First-principles data

Q: What does MACE-MPA-0+D3(BJ) (machine-learned potential) give for monoclinic Bi₂Sb₂SSeTe₄ (space group Cm)?
A: The unit cell volume (20 atoms) is 605.4 Å³ and the volume per atom is 30.27 Å³.

Task: estimate the r2SCAN meta-GGA result for monoclinic Lu₂Pb₄O₇ (space group P2₁).
Answer: unit cell volume 486.5 Å³ and number of formula units Z 2

Task: estimate the r2SCAN meta-GGA result for tetragonal Ga₃InP₂Sb₂ (space group I4̄m2).
Answer: unit cell volume (32 atoms) 827.9 Å³

Q: What does r2SCAN-L give for K2LiAlP2 (space group Ibam)?
A: The unit cell volume is 541.4 Å³ and the number of atoms in the cell is 24.

Q: What does PBE+D3 give for rhombohedral Sb₂Te₃ (antimony telluride) (space group R3̄m)?
A: The unit cell volume (hexagonal axes, 15 atoms) is 495.9 Å³.

Task: estimate the MACE-MPA-0 (machine-learned potential) result for tetragonal CuPt₆Cr (space group I4/mmm).
Answer: unit cell volume 238.9 Å³ and number of formula units Z 2

Q: What does r2SCAN meta-GGA give for ScTiN2 (space group P4/mmm)?
A: The unit cell volume is 41.32 Å³ and the number of formula units Z is 1.

Q: What does optB88-vdW give for α-tin monoxide (space group P4/nmm)?
A: The unit cell volume (Z = 2) is 76.54 Å³.

Q: What does r2SCAN meta-GGA give for rhombohedral Zr₂CBi (space group R3̄m)?
A: The unit cell volume (hexagonal axes, 12 atoms) is 228.5 Å³ and the volume per atom is 19.04 Å³.

Task: estimate the vdW-DF3-opt2 result for perovskite potassium cobalt fluoride.
Answer: unit cell volume (Z = 1) 66.60 Å³

Task: estimate the r2SCANh result for orthorhombic DyO₄N (space group Aem2).
Answer: unit cell volume 301.7 Å³ and number of atoms in the cell 24

Task: estimate the DFT (PBEsol) result for monoclinic GdRbSeS (space group P2/m).
Answer: unit cell volume (8 atoms) 229.4 Å³

Q: What does r2SCANh give for NaIn7V7O28(ClO4) (space group P1)?
A: The unit cell volume (48 atoms) is 651.8 Å³ and the volume per atom is 13.58 Å³.

Q: What does r2SCAN+SOC give for monoclinic ZnBaP (space group C2/m)?
A: The unit cell volume (Z = 4) is 332.6 Å³.

Q: What does DFT-LDA give for Mg3CdF8 (space group Pmmm)?
A: The unit cell volume (12 atoms) is 142.7 Å³ and the volume per atom is 11.89 Å³.

Task: estimate the MACE-MPA-0 (machine-learned potential) result for orthorhombic HgCoCd₂Te₄ (space group Pmm2).
Answer: unit cell volume (Z = 1) 268.6 Å³

Q: What does r2SCAN meta-GGA give for Bi2SbSe5 (space group C2/m)?
A: The unit cell volume (Z = 4) is 1023 Å³.

Q: What does HSEsol give for monoclinic SnAg₂Au₂ (space group C2/c)?
A: The unit cell volume is 358.4 Å³ and the number of atoms in the cell is 20.

Q: What does r2SCAN meta-GGA give for Sc6Ir7Ga16 (space group Fm-3m)?
A: The unit cell volume is 1884 Å³, the number of atoms in the cell is 116 and the volume per atom is 16.24 Å³.

Task: estimate the PET-OMat-S+D3(BJ) (machine-learned potential) result for trigonal ZrSiC₂ (space group P3m1).
Answer: unit cell volume 369.0 Å³ and number of atoms in the cell 28

Q: What does DFT-LDA give for trigonal AlIn₅N₄Sb₂ (space group P3m1)?
A: The unit cell volume is 222.9 Å³ and the number of atoms in the cell is 12.

Task: estimate the rev-vdW-DF2 result for AlB3N2As2 (space group P3m1).
Answer: unit cell volume (Z = 1) 93.28 Å³

Q: What does HSE06 hybrid DFT give for monoclinic ZnCuAgSiS₄ (space group P2₁/c)?
A: The unit cell volume is 638.4 Å³ and the number of formula units Z is 4.

Task: estimate the r2SCAN meta-GGA result for KNi3PbS2 (space group R-3m).
Answer: unit cell volume (hexagonal axes) 450.7 Å³, number of atoms in the cell 21 and volume per atom 21.46 Å³